Calculated properties

| formula | space group | theory | result |
|---|---|---|---|
| Na3Y2AcS6 | C2/m | r2SCAN | Y-site Vzz 1.27 ×10²¹ V/m²; η of the EFG at Y 0.28; Ac-site Vzz 16.2 ×10²¹ V/m²; η of the EFG at Ac 0.14 |
| KHSO5·H2O | C2/c | r2SCAN+rVV10 | K-site Vzz 0.71 ×10²¹ V/m²; η of the EFG at K 0.28; abs(CQ) for K 1.03 MHz; highest NQR transition frequency for K 0.522 MHz; S-site Vzz 6.08 ×10²¹ V/m²; η of the EFG at S 0.16 |
| Y3NiAl2 | Pnma | r2SCAN | Ni-site Vzz 6.72 ×10²¹ V/m²; η of the EFG at Ni 0.57; abs(CQ) for Ni 26.3 MHz; highest NQR transition frequency for Ni 13.9 MHz |
| Ga2Co3Mn | Cmmm | r2SCAN | Mn-site Vzz -1.81 ×10²¹ V/m²; η of the EFG at Mn 0.54; abs(CQ) for Mn 14.5 MHz; highest NQR transition frequency for Mn 4.13 MHz; Ga-site Vzz 1.01 ×10²¹ V/m²; η of the EFG at Ga 0.17 |
| CuRuF5 | Imm2 | r2SCAN | Cu-site Vzz 8.48 ×10²¹ V/m²; η of the EFG at Cu 0.42; abs(CQ) for Cu 45.1 MHz; highest NQR transition frequency for Cu 23.2 MHz; Ru-site Vzz -11.3 ×10²¹ V/m²; η of the EFG at Ru 0.54 |
| ZnPd5Si | P4/mmm | r2SCAN | Zn-site Vzz -0.16 ×10²¹ V/m²; η of the EFG at Zn 0.00; abs(CQ) for Zn 0.476 MHz; highest NQR transition frequency for Zn 0.143 MHz; Si-site Vzz 0.06 ×10²¹ V/m²; η of the EFG at Si 0.00 |
| PtSc6As2S3 | C2/m | r2SCAN | As-site Vzz -0.82 ×10²¹ V/m²; η of the EFG at As 0.46; abs(CQ) for As 6.19 MHz; highest NQR transition frequency for As 3.20 MHz |
| FeBiF6 | R-3 | r2SCAN+U | Bi-site Vzz -3.01 ×10²¹ V/m²; η of the EFG at Bi 0.11; abs(CQ) for Bi 30.8 MHz; highest NQR transition frequency for Bi 5.12 MHz; Fe-site Vzz -0.56 ×10²¹ V/m²; η of the EFG at Fe 0.02 |
| FeMo2S4 | C2/c | r2SCAN | Fe-site Vzz 14.3 ×10²¹ V/m²; η of the EFG at Fe 0.41 |
| Co3RhIr12 | P4/mmm | r2SCAN | Rh-site Vzz -1.00 ×10²¹ V/m²; η of the EFG at Rh 0.86 |
| Bi2AuBa | Cmcm | r2SCAN+rVV10 | Ba-site Vzz 1.19 ×10²¹ V/m²; η of the EFG at Ba 0.50; abs(CQ) for Ba 6.79 MHz; highest NQR transition frequency for Ba 3.53 MHz |
| BaY4S6 | Cmcm | r2SCAN | Ba-site Vzz 7.87 ×10²¹ V/m²; η of the EFG at Ba 0.22; abs(CQ) for Ba 44.9 MHz; highest NQR transition frequency for Ba 22.6 MHz |
| Ti3NTe | Cmcm | r2SCAN | N-site Vzz -1.61 ×10²¹ V/m²; η of the EFG at N 0.30; abs(CQ) for N 0.797 MHz; highest NQR transition frequency for N 0.658 MHz; Te-site Vzz -11.0 ×10²¹ V/m²; η of the EFG at Te 0.66 |
| HfTi4Ru5 | P4/mmm | r2SCAN | Hf-site Vzz 0.48 ×10²¹ V/m²; η of the EFG at Hf 0.00; abs(CQ) for Hf 39.1 MHz; highest NQR transition frequency for Hf 8.37 MHz |
| Cr3NiMg2S8 | R-3m | r2SCAN | Mg-site Vzz -0.03 ×10²¹ V/m²; Ni-site Vzz -1.07 ×10²¹ V/m²; η of the EFG at Ni 0.00; abs(CQ) for Ni 4.18 MHz; highest NQR transition frequency for Ni 2.09 MHz; Cr-site Vzz -1.19 ×10²¹ V/m² |
| SnPt2Se3 | P-3m1 | r2SCAN | Sn-site Vzz -6.02 ×10²¹ V/m²; η of the EFG at Sn 0.00; Se-site Vzz -6.49 ×10²¹ V/m²; η of the EFG at Se 0.99 |